the GaGeTe/ZrNCl vdW heterojunction was studied in r2SCAN+rVV10 with HSE06 band edges (remark: this method failed a lab check: barrier for holes), where its VBO (bottom layer relative to the top layer) equals -2.13 eV. Within r2SCAN+rVV10 with HSE06 band edges, PbFI on ZrSeS (remark: this method failed a lab check: barrier for holes) is found to have a VBO (bottom layer relative to the top layer) of 0.731 eV. Within r2SCAN+rVV10 with HSE06 band edges, PtSSe on Mo0.25W0.75Te2 (remark: this method failed a lab check: barrier for holes) is found to have a VBO (bottom layer relative to the top layer) of 1.150 eV. ZrNCl on MoS2 was studied in r2SCAN+rVV10 with HSE06 band edges (remark: this method failed a lab check: barrier for holes), where its VBO (bottom layer relative to the top layer) equals 1.168 eV. Within r2SCAN+rVV10 with HSE06 band edges, CdPSe3 on arsenene (remark: this method failed a lab check: barrier for holes) is found to have a VBO (bottom layer relative to the top layer) of 0.567 eV. the Mo0.75W0.25S2/WSe2 vdW heterojunction was studied in r2SCAN+rVV10 with HSE06 band edges (remark: this method failed a lab check: barrier for holes), where its VBO (bottom layer relative to the top layer) equals 0.901 eV. Within r2SCAN+rVV10 with HSE06 band edges, the PtSe2/MoTe2 vdW heterojunction (remark: this method failed a lab check: barrier for holes) is found to have a VBO (bottom layer relative to the top layer) of 0.644 eV. the InSe/PdSe2 vdW heterojunction was studied in r2SCAN+rVV10 with HSE06 band edges (remark: this method failed a lab check: barrier for holes), where its VBO (bottom layer relative to the top layer) equals 0.521 eV. the MoS2/ZrNBr vdW heterojunction was studied in r2SCAN+rVV10 with HSE06 band edges (remark: this method failed a lab check: barrier for holes), where its VBO (bottom layer relative to the top layer) equals -0.764 eV. Within r2SCAN+rVV10 with HSE06 band edges, the HfNCl/ZrNI vdW heterojunction (remark: this method failed a lab check: barrier for holes) is found to have a VBO (bottom layer relative to the top layer) of 2.12 eV. the HfNCl/BiITe vdW heterojunction was studied in r2SCAN+rVV10 with HSE06 band edges (remark: this method failed a lab check: barrier for holes), where its VBO (bottom layer relative to the top layer) equals 1.704 eV. the MoSSe/Mo0.25W0.75Te2 vdW heterojunction was studied in r2SCAN+rVV10 with HSE06 band edges (remark: this method failed a lab check: barrier for holes), where its VBO (bottom layer relative to the top layer) equals 0.724 eV.